Simulation summary

When Fe2AlMoO6 [R3] is calculated with r²SCAN+U, the energy lowering from the most stable collinear to a spiral spin structure is 3.4 meV per magnetic atom, the spin-spiral rotation angle per unit length is 150 ° per nm, the spin-spiral period is 24 angstrom and the spin-spiral turn angle between the closest neighbors that turn, measured from collinear alignment is 77 degrees.